## Ca4N2S [Pnma]
r²SCAN+rVV10 results
theoretical density: 2.85 g/cm³
energy above the convex hull of competing phases: -44 meV per atom
crystal binding energy relative to isolated atoms: 4.54 eV atom⁻¹

## tetragonal Ti₂CrZn [P4/mmm]
r²SCAN results
lattice parameter a: 3.088 Å
cell length c: 6.133 Å
theoretical density: 6.051 g/cm³
average nearest-neighbor distance ⟨dNN⟩: 2.631 Å

## tetragonal BaPd₂In₂ [P4/nmm]
r²SCAN results
E_form: -0.7 eV atom⁻¹

## tetragonal Cu₂HgPbS₄ [I4̄2m]
PBEsol results
E_form: -0.2 eV atom⁻¹

## Sc₀.₆Sr₀.₄O₀.₇₉N₀.₃₄/4H-SiC interface
r²SCAN with hybrid band edges results
remark: a learned potential made the glass
VBM of the semiconductor relative to the insulator: 0.306 eV

## monoclinic InAlS₂ [C2/c]
r²SCAN+SOC results
remark: The undoped crystal's own electrons and holes change the coefficient by 10 μV/K or more up to 10¹⁸ per cm³ at 600 K and up to 10¹⁹ at 900 K, and the second set's often at heavier doping and lower temperature too. Those values hang on the gap, and on giving electrons and holes the same relaxation time. r2SCAN usually makes a gap too narrow. HSE06 gives these bands a gap of 0.92 eV
intrinsic S at 600 K: -170 uV/K
intrinsic S at 900 K: -124 uV/K

## monoclinic Ni₄InSb [C2/m]
HSE06 results
near-Fermi-level density of states (DOS, window half-width ≈ 0.2 eV): 0.364 states/eV per atom

## monoclinic Nb₂Mo₄IrAl [Pm], neutral C interstitial defect, 32-atom simulation cell, with respect to the elemental phases
HSE06 results
remark: doubtful: it includes the strain energy of another functional's geometry
formation energy: 0.8 eV

## orthorhombic HfTi₂CN [Imm2]
r²SCAN results
near-Fermi-level density of states (DOS, window half-width ≈ 0.4 eV): 0.394 states/eV per atom
highest phonon frequency at q = 0 for the cell used in the calculation: 659.3 cm⁻¹
enthalpy of mixing ΔH_mix from the Immm end members HfTi₂N₂ and HfTi₂C₂: -27.32 meV per atom

## Pm-3m CsPbF3(100) on P3121 Te(10-10)
r²SCAN+rVV10 results
work per unit area to separate the interface into two free surfaces: 0.20 J/m2
minimum atom–atom distance between film and substrate: 2.80 Å
interfacial dipole: -0.67 eV

## monoclinic Ca₂Pd₆BiSb [C2/m], 121Sb Mössbauer parameters
r²SCAN results
isomeric shift of Sb referred to InSb: 1.69 mm/s
antimony nuclear quadrupole coupling e²Qq: -5.24 mm/s
main component Vzz of the EFG tensor at Sb: 11.9 ×10²¹ V/m²
EFG asymmetry (Sb): 0.06

## orthorhombic YCrWO₆ [Pna2₁], T = 300 K
r²SCAN+U results
lattice thermal conductivity: 8.3 W/m-K
lattice thermal conductivity without isotope scattering: 8.4 W/m-K
lattice thermal conductivity at a grain size of 100 nm: 4.9 W/m-K
lattice thermal diffusivity: 3.1 mm²/s
volumetric heat capacity at constant volume: 2.67 MJ/(m³ K)
heat-capacity-weighted anharmonic phonon linewidth as a percentage of frequency: 1.2

## cubic Lu₂HgS₄ [Fd3̄m]
r²SCAN results
conduction-band density-of-states effective mass: 0.13 mₑ
effective density of states at the conduction band edge at room temperature: 1.2e+18 cm⁻³
energy of the next conduction band above the lowest one: 1.45 eV
hole effective mass: 0.87 mₑ
hole density-of-states effective mass: 2.2 mₑ
valence band effective density of states Nv at room temperature: 8.1e+19 cm⁻³

## orthorhombic TiIr₂Ga₂ [Pmmn]
r²SCAN results
Ti-3d N(EF) per eV per Ti atom: 0.65
Ir-5d N(EF) per eV per Ir atom: 0.31
Ga-4s N(EF) per eV per Ga atom: 0.042
Ga-4p N(EF) per eV per Ga atom: 0.30

## monoclinic C₃H₅CuIN₃S [P2₁/c]
r²SCAN+rVV10 results
electron m* at 6° relative to the a–b plane normal: 1.7 mₑ
effective mass of electrons along the crystallographic b axis: 5.5 mₑ
electron effective mass at 6° from the a axis: 12 mₑ

## P3̄m1 SnSe₂(0001) on I4₁/amd BaCu₂O₂(112)
r²SCAN+rVV10 with HSE06 band edges results
VBM of the film relative to the substrate: -0.0558 eV
CBM of the film relative to the substrate: -1.37 eV

## Fr2KAsH2F4 [I4/mmm]
PBEsol results
mean atomic volume: 20 Å³/atom

## monoclinic Y₆SbS₅ [C2/m]
r²SCAN results
reflectivity at 450 nm: 16 %
reflectivity at 550 nm: 30 %
reflectivity at 633 nm: 61 %
reflectivity at 650 nm: 65 %

## F4̄3m GaP(110) on Fm3̄m CaF₂(110)
r²SCAN+rVV10 with HSE06 band edges results
VBM of the film relative to the substrate: 5.81 eV
CBM of the film relative to the substrate: -1.47 eV

## ScHfIrCo [F-43m], -2% biaxial strain in the (110) plane
PBEsol results
orbital magnetic moment μL of the most magnetic species: 0.038 μ_B
energy difference ΔE with respect to the unstrained lattice: 11.09 meV per atom
mean in-plane stress σ∥ (positive = tensile): -5.758 GPa

## Rb2NaUSe4 [P2/m]
r²SCAN+rVV10 shifted to the HSE06 gap results
long-wavelength limit of the optical refractive index n∞: 2.30
optical dielectric constant: 5.28
index of refraction n for 589 nm light: 2.56
optical birefringence (λ → ∞): 0.293
589 nm birefringence: 0.471
threshold energy for direct absorption of 1 per micrometer: 1.89 eV

## trigonal CdHfBr₆ [P3̄1c]
r²SCAN+rVV10 results
mn* parallel to the (001) plane: 1.6 mₑ
me* along c: 24 mₑ

## rhombohedral Sr₂CuO₂F [R3̄m]
r²SCAN results
B0: 60 GPa

## triclinic C₁₀H₁₆Ag₂I₄N₄ [P1̄], conduction electrons
HSE06+SOC results
maximum power factor per unit relaxation time (PF/τ) at room temperature: 5.4 ×10¹⁰ W/(m K² s)
maximum power factor per unit relaxation time (PF/τ) at 600 K: 8.6 ×10¹⁰ W/(m K² s)
maximum power factor per unit relaxation time (PF/τ) at 900 K: 9.8 ×10¹⁰ W/(m K² s)